formula & theory & remark & result \\
\hline
interface of Ga$_{0.375}$Al$_{0.625}$Sb with GaSb, coherently strained to (001)-oriented InAs & HSE06 + spin-orbit coupling & - & conduction-band edge of GaSb above that of Ga0.375Al0.625Sb -0.398 eV; valence-band edge of Ga0.375Al0.625Sb above that of GaSb -0.273 eV; computed bandgap of Ga0.375Al0.625Sb 1.282 eV; computed bandgap of GaSb 0.610 eV \\
interface of Ba0.5Sr0.5Hf0.75Ti0.25O3 with Pb0.5Ba0.5SnO3, coherently strained to (001)-oriented Pb0.5Ba0.5SnO3 & a dielectric-dependent hybrid + spin-orbit coupling & this method failed a lab check: barrier for electrons & conduction-band edge of Pb0.5Ba0.5SnO3 above that of Ba0.5Sr0.5Hf0.75Ti0.25O3 -1.415 eV \\
In0.4375Ga0.5625As/AlAs0.75Sb0.25 on In0.25Al0.75As(001) & HSE06 + spin-orbit coupling & - & conduction-band edge of AlAs$_{0.75}$Sb$_{0.25}$ above that of In$_{0.4375}$Ga$_{0.5625}$As 0.614 eV; valence-band edge of In$_{0.4375}$Ga$_{0.5625}$As above that of AlAs$_{0.75}$Sb$_{0.25}$ 0.255 eV; computed bandgap of In$_{0.4375}$Ga$_{0.5625}$As 0.743 eV; computed bandgap of AlAs$_{0.75}$Sb$_{0.25}$ 1.61 eV \\
Sr0.5Pb0.5SnO3/Sr0.5Pb0.5HfO3 on KTa0.75Nb0.25O3(001) & a dielectric-dependent hybrid + spin-orbit coupling & this method failed a lab check: barrier for electrons & conduction-band edge of Sr$_{0.5}$Pb$_{0.5}$HfO$_{3}$ above that of Sr$_{0.5}$Pb$_{0.5}$SnO$_{3}$ 0.673 eV \\
interface of Ga$_{0.0625}$Al$_{0.9375}$Sb with GaSb$_{0.9375}$P$_{0.0625}$, coherently strained to (001)-oriented InAs & HSE06 + spin-orbit coupling & - & conduction-band edge of GaSb0.9375P0.0625 above that of Ga0.0625Al0.9375Sb -0.431 eV; valence-band edge of Ga0.0625Al0.9375Sb above that of GaSb0.9375P0.0625 -0.377 eV; computed bandgap of Ga0.0625Al0.9375Sb 1.387 eV; computed bandgap of GaSb0.9375P0.0625 0.579 eV \\
interface of Ge$_{0.4375}$Si$_{0.5625}$ with Ge, coherently strained to (001)-oriented Ge & HSE06 + spin-orbit coupling & - & conduction-band edge of Ge above that of Ge0.4375Si0.5625 0.395 eV; valence-band edge of Ge0.4375Si0.5625 above that of Ge -0.319 eV; computed bandgap of Ge0.4375Si0.5625 0.640 eV; computed bandgap of Ge 0.716 eV \\
interface of In$_{0.125}$Al$_{0.875}$As$_{0.8125}$P$_{0.1875}$ with GaAs, coherently strained to (001)-oriented GaAs & HSE06 + spin-orbit coupling & - & conduction-band edge of GaAs above that of In$_{0.125}$Al$_{0.875}$As$_{0.8125}$P$_{0.1875}$ -0.106 eV; valence-band edge of In$_{0.125}$Al$_{0.875}$As$_{0.8125}$P$_{0.1875}$ above that of GaAs -0.515 eV; computed bandgap of In$_{0.125}$Al$_{0.875}$As$_{0.8125}$P$_{0.1875}$ 1.926 eV; computed bandgap of GaAs 1.304 eV \\
Al0.125Ga0.875Sb/Al0.25Ga0.75Sb on In0.0625Al0.9375Sb(001) & HSE06 + spin-orbit coupling & - & conduction-band edge of Al$_{0.25}$Ga$_{0.75}$Sb above that of Al$_{0.125}$Ga$_{0.875}$Sb 0.112 eV; valence-band edge of Al$_{0.125}$Ga$_{0.875}$Sb above that of Al$_{0.25}$Ga$_{0.75}$Sb 0.0630 eV; computed bandgap of Al$_{0.125}$Ga$_{0.875}$Sb 0.557 eV; computed bandgap of Al$_{0.25}$Ga$_{0.75}$Sb 0.733 eV \\
interface of InP with Mg$_{0.875}$Cd$_{0.125}$Se, coherently strained to (110)-oriented InP & HSE06 + spin-orbit coupling & this method failed a lab check: barrier for electrons & conduction-band edge of Mg0.875Cd0.125Se above that of InP 0.605 eV \\
interface of Cd$_{0.5625}$Zn$_{0.4375}$S with ZnSe, coherently strained to (001)-oriented GaAs & HSE06 + spin-orbit coupling & - & conduction-band edge of ZnSe above that of Cd0.5625Zn0.4375S 0.450 eV; valence-band edge of Cd0.5625Zn0.4375S above that of ZnSe -0.642 eV; computed bandgap of Cd0.5625Zn0.4375S 2.510 eV; computed bandgap of ZnSe 2.318 eV \\
interface of Ga$_{0.75}$In$_{0.25}$P with Mg$_{0.1875}$Zn$_{0.8125}$Se, coherently strained to (110)-oriented Ge & HSE06 + spin-orbit coupling & this method failed a lab check: barrier for electrons & conduction-band edge of Mg0.1875Zn0.8125Se above that of Ga0.75In0.25P -0.058 eV \\
interface of Al$_{0.9375}$In$_{0.0625}$N with Ga$_{0.5625}$Al$_{0.4375}$N, coherently strained to (0001)-oriented GaN & HSE06 + spin-orbit coupling & - & conduction-band edge of Ga0.5625Al0.4375N above that of Al0.9375In0.0625N -0.448 eV; computed bandgap of Al0.9375In0.0625N 4.718 eV; computed bandgap of Ga0.5625Al0.4375N 4.003 eV \\
interface of InP with MgTe$_{0.0625}$Se$_{0.9375}$, coherently strained to (110)-oriented InP & HSE06 + spin-orbit coupling & this method failed a lab check: barrier for electrons & conduction-band edge of MgTe0.0625Se0.9375 above that of InP 0.755 eV \\
interface of InP0.375As0.625 with CdSe0.3125S0.6875, coherently strained to (110)-oriented CdSe0.3125S0.6875 & HSE06 + spin-orbit coupling & this method failed a lab check: barrier for electrons & conduction-band edge of CdSe0.3125S0.6875 above that of InP0.375As0.625 0.032 eV \\
interface of LaSc$_{0.75}$Ga$_{0.25}$O$_{3}$ with SrTiO$_{3}$, coherently strained to (001)-oriented SrTiO$_{3}$ & a dielectric-dependent hybrid + spin-orbit coupling & this method failed a lab check: barrier for electrons & conduction-band edge of SrTiO3 above that of LaSc0.75Ga0.25O3 -2.764 eV \\
interface of Ge0.75Si0.25 with Sn0.0625Ge0.9375, coherently strained to (001)-oriented Ge0.75Si0.25 & HSE06 + spin-orbit coupling & - & conduction-band edge of Sn0.0625Ge0.9375 above that of Ge0.75Si0.25 -0.023 eV; valence-band edge of Ge0.75Si0.25 above that of Sn0.0625Ge0.9375 -0.381 eV; computed bandgap of Ge0.75Si0.25 0.925 eV; computed bandgap of Sn0.0625Ge0.9375 0.521 eV \\
interface of Ga$_{0.0625}$Al$_{0.9375}$As with Al$_{0.375}$In$_{0.625}$P, coherently strained to (001)-oriented GaAs & HSE06 + spin-orbit coupling & - & conduction-band edge of Al0.375In0.625P above that of Ga0.0625Al0.9375As 0.094 eV; valence-band edge of Ga0.0625Al0.9375As above that of Al0.375In0.625P 0.123 eV; computed bandgap of Ga0.0625Al0.9375As 1.968 eV; computed bandgap of Al0.375In0.625P 2.185 eV \\
interface of GaP with Al$_{0.8125}$In$_{0.1875}$P, coherently strained to (001)-oriented GaP & HSE06 + spin-orbit coupling & - & conduction-band edge of Al0.8125In0.1875P above that of GaP -0.531 eV; valence-band edge of GaP above that of Al0.8125In0.1875P 0.385 eV; computed bandgap of GaP 2.218 eV; computed bandgap of Al0.8125In0.1875P 2.072 eV \\
interface of InAs with Al$_{0.5625}$Ga$_{0.4375}$As$_{0.25}$Sb$_{0.75}$, coherently strained to (001)-oriented InAs & HSE06 + spin-orbit coupling & - & conduction-band edge of Al$_{0.5625}$Ga$_{0.4375}$As$_{0.25}$Sb$_{0.75}$ above that of InAs 1.215 eV; valence-band edge of InAs above that of Al$_{0.5625}$Ga$_{0.4375}$As$_{0.25}$Sb$_{0.75}$ -0.300 eV; computed bandgap of InAs 0.300 eV; computed bandgap of Al$_{0.5625}$Ga$_{0.4375}$As$_{0.25}$Sb$_{0.75}$ 1.214 eV \\
interface of Ga$_{0.8125}$Al$_{0.1875}$P with Al$_{0.4375}$Ga$_{0.5625}$As$_{0.4375}$P$_{0.5625}$, coherently strained to (001)-oriented GaAs$_{0.125}$P$_{0.875}$ & HSE06 + spin-orbit coupling & - & conduction-band edge of Al0.4375Ga0.5625As0.4375P0.5625 above that of Ga0.8125Al0.1875P -0.122 eV; valence-band edge of Ga0.8125Al0.1875P above that of Al0.4375Ga0.5625As0.4375P0.5625 -0.175 eV; computed bandgap of Ga0.8125Al0.1875P 2.210 eV; computed bandgap of Al$_{0.4375}$Ga$_{0.5625}$As$_{0.4375}$P$_{0.5625}$ 1.912 eV \\
In0.0625Ga0.9375As0.6875Sb0.3125/In0.625Al0.375As on InP(001) & HSE06 + spin-orbit coupling & - & conduction-band edge of In$_{0.625}$Al$_{0.375}$As above that of In$_{0.0625}$Ga$_{0.9375}$As$_{0.6875}$Sb$_{0.3125}$ 0.0517 eV; valence-band edge of In$_{0.0625}$Ga$_{0.9375}$As$_{0.6875}$Sb$_{0.3125}$ above that of In$_{0.625}$Al$_{0.375}$As 0.492 eV; computed bandgap of In$_{0.0625}$Ga$_{0.9375}$As$_{0.6875}$Sb$_{0.3125}$ 0.605 eV; computed bandgap of In$_{0.625}$Al$_{0.375}$As 1.15 eV \\
interface of β-In$_{0.25}$Al$_{0.75}$GaO$_{3}$ with β-Al$_{1.5}$In$_{0.25}$Ga$_{0.25}$O$_{3}$, coherently strained to (001)-oriented β-Ga$_{2}$O$_{3}$ & a dielectric-dependent hybrid + spin-orbit coupling & - & conduction-band edge of β-Al1.5In0.25Ga0.25O3 above that of β-In0.25Al0.75GaO3 0.424 eV; computed bandgap of β-In0.25Al0.75GaO3 5.50 eV; computed bandgap of β-Al$_{1.5}$In$_{0.25}$Ga$_{0.25}$O$_{3}$ 6.21 eV \\
interface of LaScO$_{3}$ with KSb$_{0.25}$Nb$_{0.75}$O$_{3}$, coherently strained to (001)-oriented LaScO$_{3}$ & a dielectric-dependent hybrid + spin-orbit coupling & this method failed a lab check: barrier for electrons & conduction-band edge of KSb0.25Nb0.75O3 above that of LaScO3 -3.204 eV \\
interface of Al0.9375In0.0625P with Ga0.75In0.25P, coherently strained to (001)-oriented Ga0.75In0.25P & HSE06 + spin-orbit coupling & - & conduction-band edge of Ga0.75In0.25P above that of Al0.9375In0.0625P 0.559 eV; valence-band edge of Al0.9375In0.0625P above that of Ga0.75In0.25P -0.500 eV; computed bandgap of Al0.9375In0.0625P 2.122 eV; computed bandgap of Ga0.75In0.25P 2.181 eV \\